Q: What does DFT (LDA) give for Ag3Bi intermetallic [Pm-3m, No. 221]?
A: The unit cell volume is 76.04 Å³ and the number of atoms in the cell is 4.

Q: What does r2SCAN+U give for manganese gallium oxide (Mn3Ga2O8) [C2/m, No. 12]?
A: The unit cell volume (26 atoms) is 276.6 Å³.

Task: estimate the DFT (r2SCAN) result for β-potassium bismuth sulfide.
Answer: unit cell volume (hexagonal axes) 327.4 Å³, number of formula units Z 3 and volume per atom 27.28 Å³

Q: What does DFT (LDA) give for Mo3S2Te4 [P3m1, No. 156]?
A: The unit cell volume (Z = 1) is 198.4 Å³ and the volume per atom is 22.04 Å³.

Q: What does DFT-PBE give for Th2Zn17-type Al2Fe15Sm2?
A: The unit cell volume (hexagonal axes) is 771.2 Å³ and the number of atoms in the cell is 57.

Task: estimate the r2SCAN+D3(BJ) result for F6NO2Pd [Cmmm, No. 65].
Answer: unit cell volume 242.9 Å³ and number of atoms in the cell 20

Q: What does DFT (r2SCAN) give for Cd3Hg2S3Se2 [R3m]?
A: The unit cell volume (hexagonal axes) is 809.7 Å³ and the number of atoms in the cell is 30.

Q: What does PBE+U give for sodium manganese ruthenium oxide (Na2Mn3RuO8) [P63mc, No. 186]?
A: The unit cell volume (Z = 2) is 331.8 Å³.

Task: estimate the DFT (r2SCAN) result for Heusler MnNi2Sn.
Answer: unit cell volume (Z = 4) 218.3 Å³

Q: What does hybrid DFT (HSE06) give for cesium silver chromium telluride (Cs2Ag2CrTe4) [C2/m, No. 12]?
A: The unit cell volume is 591.8 Å³ and the number of atoms in the cell is 18.

Q: What does DFT-PBE give for potassium silver tantalum sulfide (K2AgTaS4) [Fddd, No. 70]?
A: The unit cell volume (Z = 8) is 1871 Å³ and the volume per atom is 29.23 Å³.

Q: What does rSCAN give for GeN8Si4Sn [I-4, No. 82]?
A: The unit cell volume is 297.9 Å³ and the number of atoms in the cell is 28.